Simulation summary

Compound	Symmetry	Functional	Monolayer ionization potential [eV]	net sheet magnetisation of a free-standing layer [μB per nm²]	Calculated smallest direct bandgap minus fundamental bandgap of an isolated layer [eV]	Calculated Eg(monolayer) − Eg(bulk) [eV]
As₂Te₂S	R3̄m	rev-vdW-DF2	5.11	0	0.16	0.39